DFT-r2SCAN gives Sn3Pd4Ca2As in P-4m2 a ΔEf of -0.7 eV/atom.